compound, space group, method, result, experiment
Mo4SiC2P, P-6m2, PBEsol+DMFT, electronic heat capacity coefficient 13.576 mJ/(mol K²), -
La2Pt3, Immm, r2SCAN meta-GGA, energy above hull (E_hull) 37 meV per atom; cohesive energy 6.16 eV atom⁻¹; electronic density of states at the Fermi level N(E_F) 0.53 per eV per atom; bare electronic specific heat coefficient γ 6.30 mJ/(mol K²); ρ 12.45 g/cm³; formation energy per atom including spin-orbit coupling -1.125 eV atom⁻¹, -
Ti2C (dititanium carbide), Pnma, PBEsol+DMFT, electronic heat capacity coefficient 6.105 mJ/(mol K²), -
Bi3SbAs4, Pm-3m, r²SCAN+rVV10, energy above hull (E_hull) 65 meV per atom; cohesive energy 2.81 eV atom⁻¹; electronic density of states at the Fermi level N(E_F) 0.12 per eV per atom; bare electronic specific heat coefficient γ 2.24 mJ/(mol K²); ρ 8.39 g/cm³; formation energy per atom including spin-orbit coupling 0.058 eV atom⁻¹, -
Y-Co-Ga compound YCo2Ga2, I4/mmm, r2SCAN meta-GGA, energy above hull (E_hull) 94 meV per atom; cohesive energy 4.22 eV atom⁻¹; electronic density of states at the Fermi level N(E_F) 0.60 per eV per atom; bare electronic specific heat coefficient γ 7.05 mJ/(mol K²); ρ 7.05 g/cm³, -
CoCr3(PO4)6, P1, r²SCAN+U, energy above hull (E_hull) 108 meV per atom; electronic density of states at the Fermi level N(E_F) 0.24 per eV per atom; bare electronic specific heat coefficient γ 19.0 mJ/(mol K²); ρ 3.12 g/cm³, -
Ba-Au-In-Ga compound Ba3Au4In2Ga2, P-3m1, r2SCAN meta-GGA, energy above hull (E_hull) 103 meV per atom; cohesive energy 3.36 eV atom⁻¹; electronic density of states at the Fermi level N(E_F) 0.52 per eV per atom; bare electronic specific heat coefficient γ 13.6 mJ/(mol K²); ρ 8.25 g/cm³; formation energy per atom including spin-orbit coupling -0.611 eV atom⁻¹, -
cobalt gallium germanide CoGaGe2, P-3m1, "r²SCAN, harmonic, at constant volume", r²SCAN-calculated harmonic lattice heat capacity C_v at 298 K 93.2 J/(mol K), -
vanadium ruthenium silicide V4Ru5Si, P4/mmm, r2SCAN meta-GGA, energy above hull (E_hull) 55 meV per atom; cohesive energy 5.89 eV atom⁻¹; electronic density of states at the Fermi level N(E_F) 0.87 per eV per atom; bare electronic specific heat coefficient γ 20.4 mJ/(mol K²); ρ 9.27 g/cm³, -
Ca-Ag-Au-Sn compound Ca2AgAu3Sn4, P-4m2, r2SCAN meta-GGA, energy above hull (E_hull) 53 meV per atom; cohesive energy 3.49 eV atom⁻¹; electronic density of states at the Fermi level N(E_F) 0.35 per eV per atom; bare electronic specific heat coefficient γ 8.3 mJ/(mol K²); ρ 8.61 g/cm³; formation energy per atom including spin-orbit coupling -0.468 eV atom⁻¹, -
ScAlCO, R-3m, "r²SCAN, harmonic", "ω_upper/ω_lower of the lowest phonon gap (r2SCAN, 1 if none) 1; DFT-r2SCAN zero point energy 78.1 meV per atom; r2SCAN vibrational entropy at 298 K 58.0 J/(mol K)", -
Tm2Sn2O7, Fd-3m, r2SCAN meta-GGA, S_vib(50 K) 19 J/(mol K); S_vib(100 K) 63 J/(mol K); S_vib(200 K) 154 J/(mol K); S_vib(298 K) 231 J/(mol K); S_vib(600 K) 397 J/(mol K); S_vib(1000 K) 530 J/(mol K), -
Ti-Fe compound TiFe, Pm-3m, r2SCAN meta-GGA, total e–ph coupling constant 0.10; percentage of the electron-phonon coupling constant λ from the three lowest branches 47 %; superconducting critical temperature T_c 0.00 K; anisotropic superconducting transition temperature 0.00 K; electronic heat capacity coefficient renormalised by electron-phonon coupling 0.97 mJ/(K² mol of formula units); N(E_F) for both spins 0.19 per eV per atom, "Sommerfeld coefficient 0.18 mJ/(mol K²) (CsCl type, annealed)"
LaFe4Al8, I4/mmm, PBEsol+DMFT, electronic heat capacity coefficient 128.86 mJ/(mol K²), -
Na2BaO, P4/nmm, "a learned potential, harmonic, on a structure that the potential relaxed and DFT didn't", "ω_upper/ω_lower of the lowest phonon gap (MLIP, 1 if none) 1; MLIP zero-point energy E_ZPE 24.2 meV per atom; harmonic lattice entropy at 298 K from ML force field phonons 162.8 J/(mol K)", -
yttrium platinum selenide Y2PtSe, R-3m, r2SCAN meta-GGA, energy above hull (E_hull) 65 meV per atom; cohesive energy 5.76 eV atom⁻¹; electronic density of states at the Fermi level N(E_F) 0.71 per eV per atom; bare electronic specific heat coefficient γ 6.68 mJ/(mol K²); ρ 7.65 g/cm³; formation energy per atom including spin-orbit coupling -1.637 eV atom⁻¹, -
Ga2Al2N3Sb, Cmm2, PET-OMAD-S (machine-learned potential), min. optical phonon freq. at Γ (imag. as negative) 111.2 1/cm; orientation-averaged linear thermal expansion coefficient α_L(300 K) 5.705 ppm/°C; Grüneisen γ(300 K) 0.902; heat capacity at room temperature under constant pressure 162.48 J/(mol K); S_298.15 173.84 J/(mol K), -
Y2PtZn, Fm-3m, r2SCAN meta-GGA, energy above hull (E_hull) 41 meV per atom; cohesive energy 4.69 eV atom⁻¹; electronic density of states at the Fermi level N(E_F) 0.45 per eV per atom; bare electronic specific heat coefficient γ 4.28 mJ/(mol K²); ρ 8.39 g/cm³; formation energy per atom including spin-orbit coupling -0.835 eV atom⁻¹, -
titanium tin antimonide Ti10Sn3Sb3, P-62m, r2SCAN meta-GGA, energy above hull (E_hull) 18 meV per atom; cohesive energy 4.49 eV atom⁻¹; electronic density of states at the Fermi level N(E_F) 0.53 per eV per atom; bare electronic specific heat coefficient γ 19.8 mJ/(mol K²); ρ 6.59 g/cm³; formation energy per atom including spin-orbit coupling -0.472 eV atom⁻¹, -
BiCmRu2O7, Imma, r2SCAN meta-GGA, energy above hull (E_hull) 9 meV per atom; cohesive energy 5.26 eV atom⁻¹; electronic density of states at the Fermi level N(E_F) 0.17 per eV per atom; bare electronic specific heat coefficient γ 0.48 ×10⁻⁴ k_B/K per atom; ρ 9.26 g/cm³; total magnetization 0.00 μB per formula unit, -
bismuth aluminum sulfide BiAlS2, P2/c, r2SCAN meta-GGA, energy above hull (E_hull) 30 meV per atom; cohesive energy 3.82 eV atom⁻¹; electronic density of states at the Fermi level N(E_F) 0.11 per eV per atom; bare electronic specific heat coefficient γ 1.00 mJ/(mol K²); ρ 5.65 g/cm³; formation energy per atom including spin-orbit coupling -0.849 eV atom⁻¹, -
Co-Ni-Cu compound CoNi8Cu2, C2/m, r2SCAN meta-GGA, energy above hull (E_hull) 34 meV per atom; cohesive energy 4.49 eV atom⁻¹; electronic density of states at the Fermi level N(E_F) 0.88 per eV per atom; bare electronic specific heat coefficient γ 22.9 mJ/(mol K²); ρ 9.26 g/cm³, -
In-Ga-Sn compound InGa3Sn3, P63/m, r2SCAN meta-GGA, energy above hull (E_hull) 196 meV per atom; cohesive energy 2.76 eV atom⁻¹; electronic density of states at the Fermi level N(E_F) 0.48 per eV per atom; bare electronic specific heat coefficient γ 7.91 mJ/(mol K²); ρ 6.85 g/cm³; formation energy per atom including spin-orbit coupling 0.198 eV atom⁻¹, -
Ce3Br7Cl, P3m1, r²SCAN+rVV10, energy above hull (E_hull) 99 meV per atom; cohesive energy 4.36 eV atom⁻¹; electronic density of states at the Fermi level N(E_F) 1.16 per eV per atom; bare electronic specific heat coefficient γ 30.1 mJ/(mol K²); ρ 4.10 g/cm³, -
copper chromium selenide Cu2CrSe4, Ama2, PBEsol+DMFT, electronic heat capacity coefficient 39.697 mJ/(mol K²), -
Mg-Ni-In compound Mg2NiIn2, I41/amd, r2SCAN meta-GGA, energy above hull (E_hull) 63 meV per atom; cohesive energy 2.70 eV atom⁻¹; electronic density of states at the Fermi level N(E_F) 0.44 per eV per atom; bare electronic specific heat coefficient γ 5.25 mJ/(mol K²); ρ 5.49 g/cm³, -
Nb-V-Zn compound Nb6VZn, I4/mmm, r2SCAN meta-GGA, energy above hull (E_hull) 101 meV per atom; cohesive energy 5.55 eV atom⁻¹; electronic density of states at the Fermi level N(E_F) 1.03 per eV per atom; bare electronic specific heat coefficient γ 19.36 mJ/(mol K²); ρ 8.15 g/cm³, -
lanthanum gallium selenide LaGaSe2, Pm, r²SCAN+rVV10, "constant-volume heat capacity (Cv, 50 K) 39.2 J/(mol K); constant-volume heat capacity (Cv, 100 K) 74.4 J/(mol K); constant-volume heat capacity (Cv, 200 K) 92.0 J/(mol K); constant-volume heat capacity (Cv, 298 K) 96.0 J/(mol K); constant-volume heat capacity (Cv, 600 K) 98.8 J/(mol K); constant-volume heat capacity (Cv, 1000 K) 99.6 J/(mol K)", -
Ba2SrCaNi, P4/mmm, r2SCAN meta-GGA, energy above hull (E_hull) 101 meV per atom; cohesive energy 2.48 eV atom⁻¹; electronic density of states at the Fermi level N(E_F) 0.64 per eV per atom; bare electronic specific heat coefficient γ 7.60 mJ/(mol K²); ρ 3.43 g/cm³, -
Ru-Co-Ni compound RuCoNi, Pmm2, PBEsol+DMFT, electronic heat capacity coefficient 27.717 mJ/(mol K²), -
Ni3Al4 with Fe on 7 of 24 Ni sites, -, r2SCAN meta-GGA, volumetric change from elements to compound -4.96 %; formation energy relative to the pure elements -0.514 eV/atom; energy above the convex hull of competing phases 0.011 eV/atom, -
zirconium nickel nitride Zr3NiN, Cmcm, PBEsol+DMFT, electronic heat capacity coefficient 6.245 mJ/(mol K²), -